Within r²SCAN, RuCuZn2 (space group Cmcm) is found to have a calculated band gap of 0.00 eV. Experimentally, InGaO3 (β-Ga2O3 type, C2/m) has a band gap of 3.3 eV (approximate). Within HSE, InGaO3 II is found to have a calculated band gap of 3.28 eV.